Compound	Space group	Functional	Phonon-limited resistivity at 300 K along the most conductive direction (r2SCAN, with any spin-orbit correction) [uOhm cm]
Sc3Zr2N4	R-3m	DFT-r2SCAN	24.13
Sr3ZnAl4	Pmmn	DFT-r2SCAN	22.05